| Compound | Space group | Functional | Unit cell volume (9 atoms) [Å³] |
|---|---|---|---|
| Nb6CN2 | P-31m | SevenNet-0 (machine-learned potential) | 126.2 |